Simulation summary

Compound & Symmetry & Functional & Remark & Result \\
\hline
H2S & Pbcm & r2SCAN+rVV10 & - & cell volume V 336.7 Å³; number of atoms in the cell 24 \\
ScBeB14 & Imma & r2SCAN & - & unit cell volume 474.9 Å³; number of atoms in the cell 64; volume per atom 7.420 Å³ \\
Mg2Zn3Se5 & R3m & LDA & - & unit cell volume (hexagonal axes, 30 atoms) 700.7 Å³ \\
Cu2Mo2O5 & P-1 & r2SCAN & - & unit cell volume 864.0 Å³; number of atoms in the cell 72; volume per atom 12.00 Å³ \\
Sn4S5Te2Se & Cm & MACE-MPA-0 (machine-learned potential) & - & cell volume 650.6 Å³; number of formula units Z 2 \\
SrCa2PbTe2Se2 & P2/m & r2SCAN & - & unit cell volume (8 atoms) 252.5 Å³; volume per atom 31.56 Å³ \\
Tl2Cu2GeTe4 & Fmm2 & r2SCAN & - & cell volume 1015 Å³; number of atoms in the cell 36; volume per atom 28.20 Å³ \\
RbLi2AcF6 & P4/mmm & r2SCAN & - & cell volume V 123.4 Å³; number of atoms in the cell 10 \\
Pb2MgF6 & P-3m1 & PBE & - & unit cell volume 140.7 Å³; number of atoms in the cell 9 \\
ZnAlP2N5 & Cm & r2SCAN & - & unit cell volume (18 atoms) 193.9 Å³ \\
AuAg & P21/m & HSE06 & - & conventional cell volume (4 atoms) 70.44 Å³ \\
LiTiTe2 & P-3m1 & r2SCAN & - & unit cell volume 95.69 Å³; number of formula units Z 1; volume per atom 23.92 Å³ \\
ScIn3O6 & R-3 & SevenNet-l3i5+D3(BJ) (machine-learned potential) & - & unit cell volume (hexagonal axes, Z = 6) 762.3 Å³; volume per atom 12.71 Å³ \\
AuCuZn2Si2 & F222 & vdW-DF & - & unit cell volume 405.4 Å³; number of atoms in the cell 24; volume per atom 16.89 Å³ \\
Ag2HgSiSe2Te2 & Fmm2 & PET-OMAD-S (machine-learned potential) & - & conventional cell volume 893.5 Å³; number of atoms in the cell 32 \\
Hg3ZnSe4 & I-42m & r2SCAN & - & unit-cell volume 442.2 Å³; number of formula units Z 2; volume per atom 27.64 Å³ \\
Ca3Ce2ThAs6 & C2/m & r2SCAN+rVV10 & - & cell volume 638.4 Å³; number of formula units Z 2 \\
NaNiF5 & C2/c & r2SCAN+U & - & volume of the conventional unit cell 349.7 Å³; number of atoms in the cell 28; volume per atom 12.49 Å³ \\
Ga4Si & I4/m & r2SCAN & - & cell volume (10 atoms) 172.8 Å³ \\
Bi10SiF6 & P-1 & r2SCAN & - & unit cell volume (17 atoms) 436.9 Å³ \\
Zn2SnGeW2O12 & P-3 & SevenNet-0 (machine-learned potential) & - & cell volume 199.5 Å³; number of atoms in the cell 18 \\
CsAgF6 & R-3m & r2SCAN+rVV10 & - & volume of the unit cell (hexagonal axes, Z = 3) 416.6 Å³ \\
RbCuZnS2 & Cmme & HSE06 & - & unit cell volume (Z = 4) 480.4 Å³; volume per atom 24.02 Å³ \\
Ba2AgBiO6 & Fm-3m & r2SCAN+rVV10 & - & cell volume V (Z = 4) 592.8 Å³ \\
TiAg & Pmma & HSE03 & - & conventional cell volume (Z = 2) 69.59 Å³ \\
CaAgSi3 & I4mm & SevenNet-0 (machine-learned potential) & doubtful: it relaxed to a cell whose proportions differ from the given one's by over 8% & volume of the unit cell (Z = 2) 189.5 Å³; volume per atom 18.95 Å³ \\
PdPt3Ge4 & Pm & PET-MAD-S 1.6 (machine-learned potential) & - & volume of the unit cell 131.0 Å³; number of atoms in the cell 8 \\
Li2NiIn & F-43m & PW91 & - & unit cell volume 240.2 Å³; number of atoms in the cell 16 \\
CsBiS2 & R3m & HSE06 & - & conventional cell volume (hexagonal axes, Z = 3) 367.2 Å³ \\
SrTiO3 & P21/m & r2SCAN & - & volume of the conventional unit cell 164.2 Å³; number of atoms in the cell 10 \\
YbZr3Cu2 & P4/mmm & PBE & - & unit-cell volume 122.8 Å³; number of atoms in the cell 6 \\
WAlS4 & Pmmm & r2SCAN & - & cell volume V 225.0 Å³; number of atoms in the cell 12 \\